## HfTaB4 (space group P6/mmm)
HSE06 hybrid DFT results
conventional cell volume (6 atoms): 56.63 Å³

## U2PdC2 (space group I4/mmm)
HSE06 hybrid DFT results
remark: doubtful
conventional cell volume (10 atoms): 163.7 Å³
volume per atom: 16.37 Å³

## NaMn6N9 (space group P-62m)
r2SCAN meta-GGA results
conventional cell volume (Z = 1): 199.5 Å³
volume per atom: 12.47 Å³

## Ga2ScAlO6 (space group P1)
PET-OMAD-S+D3(BJ) (machine-learned potential) results
conventional cell volume (20 atoms): 211.4 Å³